First-principles data

| compound | space group | theory | result |
|---|---|---|---|
| Ba5Cr5O14 | C2/m | r2SCAN+U | Ba 5p electron count per atom (filled states) 5.9; band center ε_5p − E_VBM of occupied Ba states -11.92 eV; Cr 3d electron count per atom (filled states) 4.0; band center ε_3d − E_VBM of occupied Cr states -3.39 eV; O 2p electron count per atom (filled states) 5.1; band center ε_2p − E_VBM of occupied O states -3.57 eV |
| CaCo2Ga2 | P4/nmm, tetragonal | r2SCAN | Co 3d electron count per atom (filled states) 8.0; occupied Co 3d band center relative to the Fermi level -1.66 eV; Ga 4s electron count per atom (filled states) 1.3; occupied Ga 4s band center relative to the Fermi level -6.61 eV; Ga 4p electron count per atom (filled states) 2.6; occupied Ga 4p band center relative to the Fermi level -2.67 eV |
| FeAuCl5 | P-1, triclinic | r2SCAN+U+rVV10 | Fe 3d electron count per atom (filled states) 5.9; occupied Fe 3d band center relative to the Fermi level -6.68 eV; Au 5d electron count per atom (filled states) 9.3; occupied Au 5d band center relative to the Fermi level -3.78 eV; Cl 3p electron count per atom (filled states) 5.4; occupied Cl 3p band center relative to the Fermi level -3.12 eV |
| Ca3Ni2Cu2Sb4 | P-3m1, trigonal | r2SCAN | Sb 5p electron count per atom (filled states) 4.3; occupied Sb 5p band center relative to the Fermi level -2.93 eV |
| TiMn4Co10Ga5 | R-3m | r2SCAN | Ti 3d electron count per atom (filled states) 2.9; occupied Ti 3d band center relative to the Fermi level -2.48 eV; Mn 3d electron count per atom (filled states) 5.7; occupied Mn 3d band center relative to the Fermi level -2.30 eV; Co 3d electron count per atom (filled states) 7.9; occupied Co 3d band center relative to the Fermi level -1.80 eV |
| Nb6RhPt | Pm-3, cubic | r2SCAN | Nb 4d electron count per atom (filled states) 4.2; occupied Nb 4d band center relative to the Fermi level -2.34 eV; Rh 4d electron count per atom (filled states) 8.1; occupied Rh 4d band center relative to the Fermi level -3.29 eV; Pt 5d electron count per atom (filled states) 8.7; occupied Pt 5d band center relative to the Fermi level -4.48 eV |
| CrPdPt2 | P4/mmm, tetragonal | r2SCAN | Cr 3d electron count per atom (filled states) 4.8; occupied Cr 3d band center relative to the Fermi level -2.11 eV; Pd 4d electron count per atom (filled states) 9.3; occupied Pd 4d band center relative to the Fermi level -3.15 eV; Pt 5d electron count per atom (filled states) 9.0; occupied Pt 5d band center relative to the Fermi level -3.43 eV |
| C5H5N5O2 | P-1, triclinic | r2SCAN+rVV10 | C 2p electron count per atom (filled states) 2.6; band center ε_2p − E_VBM of occupied C states -5.93 eV; H 1s electron count per atom (filled states) 0.6; band center ε_1s − E_VBM of occupied H states -6.40 eV; O 2p electron count per atom (filled states) 4.4; band center ε_2p − E_VBM of occupied O states -3.82 eV |
| CoPd6Cu | P4/mmm | r2SCAN | Co 3d electron count per atom (filled states) 7.5; occupied Co 3d band center relative to the Fermi level -2.83 eV; Pd 4d electron count per atom (filled states) 9.3; occupied Pd 4d band center relative to the Fermi level -2.76 eV; Cu 3d electron count per atom (filled states) 9.8; occupied Cu 3d band center relative to the Fermi level -2.08 eV |
| Ca4RhIr | C2/c, monoclinic | r2SCAN | Rh 4d electron count per atom (filled states) 9.0; occupied Rh 4d band center relative to the Fermi level -1.67 eV; Ir 5d electron count per atom (filled states) 8.9; occupied Ir 5d band center relative to the Fermi level -1.64 eV |
| BaAu2In | R-3m, rhombohedral | r2SCAN | Ba 5p electron count per atom (filled states) 6.0; occupied Ba 5p band center relative to the Fermi level -14.02 eV; Au 5d electron count per atom (filled states) 9.7; occupied Au 5d band center relative to the Fermi level -4.64 eV; In 5s electron count per atom (filled states) 1.5; occupied In 5s band center relative to the Fermi level -5.78 eV |
| Ag4SbSe | P4/mmm, tetragonal | r2SCAN | Ag 4d electron count per atom (filled states) 9.9; occupied Ag 4d band center relative to the Fermi level -4.56 eV; Sb 5s electron count per atom (filled states) 1.8; occupied Sb 5s band center relative to the Fermi level -9.69 eV; Sb 5p electron count per atom (filled states) 3.9; occupied Sb 5p band center relative to the Fermi level -3.10 eV |
| Ba2Zn2As2O | C2/m, monoclinic | r2SCAN | As 4p electron count per atom (filled states) 4.8; band center ε_4p − E_VBM of occupied As states -1.87 eV; O 2p electron count per atom (filled states) 5.3; band center ε_2p − E_VBM of occupied O states -3.48 eV |
| LaCdSbO | P4/nmm, tetragonal | r2SCAN | La 5d electron count per atom (filled states) 1.3; band center ε_5d − E_VBM of occupied La states -4.25 eV; La 4f electron count per atom (filled states) 0.2; band center ε_4f − E_VBM of occupied La states -3.36 eV; Cd 4d electron count per atom (filled states) 10; band center ε_4d − E_VBM of occupied Cd states -9.48 eV |
| Ag2Zn(SCN)4 | C2/c, monoclinic | r2SCAN | N 2p electron count per atom (filled states) 3.8; band center ε_2p − E_VBM of occupied N states -4.13 eV; S 3p electron count per atom (filled states) 4.3; band center ε_3p − E_VBM of occupied S states -2.86 eV |
| CeCoGe | P4/nmm, tetragonal | r2SCAN | Ce 5d electron count per atom (filled states) 2.5; occupied Ce 5d band center relative to the Fermi level -2.11 eV; Ce 4f electron count per atom (filled states) 1.1; occupied Ce 4f band center relative to the Fermi level -0.47 eV; Co 3d electron count per atom (filled states) 7.8; occupied Co 3d band center relative to the Fermi level -1.90 eV |
| Ta5W6Mo | Immm | r2SCAN | Ta 5d electron count per atom (filled states) 4.0; occupied Ta 5d band center relative to the Fermi level -2.20 eV; W 5d electron count per atom (filled states) 5.0; occupied W 5d band center relative to the Fermi level -2.15 eV; Mo 4d electron count per atom (filled states) 5.2; occupied Mo 4d band center relative to the Fermi level -2.49 eV |
| C9H18N4O2 | P-1, triclinic | r2SCAN+rVV10 | C 2p electron count per atom (filled states) 2.7; band center ε_2p − E_VBM of occupied C states -5.51 eV; H 1s electron count per atom (filled states) 0.7; band center ε_1s − E_VBM of occupied H states -5.69 eV; O 2p electron count per atom (filled states) 4.7; band center ε_2p − E_VBM of occupied O states -3.27 eV |
| Sr8Ru3N8 | C2/m | r2SCAN | Ru 4d electron count per atom (filled states) 6.6; occupied Ru 4d band center relative to the Fermi level -3.81 eV; N 2p electron count per atom (filled states) 4.4; occupied N 2p band center relative to the Fermi level -3.86 eV |
| EuTaO4 | C2/c | r2SCAN | O 2p electron count per atom (filled states) 4.8; band center ε_2p − E_VBM of occupied O states -2.47 eV |
| Sc4InSiC2 | P-6m2, hexagonal | r2SCAN | Sc 3d electron count per atom (filled states) 1.7; In 5s electron count per atom (filled states) 1.3; occupied In 5s band center relative to the Fermi level -4.81 eV; In 5p electron count per atom (filled states) 2.3; occupied In 5p band center relative to the Fermi level -1.90 eV; Si 3p electron count per atom (filled states) 3.0 |
| Na2Sc2Sb2O | I4/mmm, tetragonal | r2SCAN | Sc 3d electron count per atom (filled states) 1.6; occupied Sc 3d band center relative to the Fermi level -2.71 eV; Sb 5s electron count per atom (filled states) 1.7; occupied Sb 5s band center relative to the Fermi level -8.80 eV; Sb 5p electron count per atom (filled states) 4.3; occupied Sb 5p band center relative to the Fermi level -1.78 eV |
| K2La2Ti3O10 | I4/mmm, tetragonal | r2SCAN | K 3p electron count per atom (filled states) 6.0; band center ε_3p − E_VBM of occupied K states -11.65 eV; La 5d electron count per atom (filled states) 1.1; band center ε_5d − E_VBM of occupied La states -2.66 eV; La 4f electron count per atom (filled states) 0.2; band center ε_4f − E_VBM of occupied La states -1.61 eV |
| V3Rh2Pt | Imma, orthorhombic | r2SCAN | V 3d electron count per atom (filled states) 3.8; occupied V 3d band center relative to the Fermi level -1.94 eV; Rh 4d electron count per atom (filled states) 8.2; occupied Rh 4d band center relative to the Fermi level -3.22 eV; Pt 5d electron count per atom (filled states) 8.8; occupied Pt 5d band center relative to the Fermi level -4.32 eV |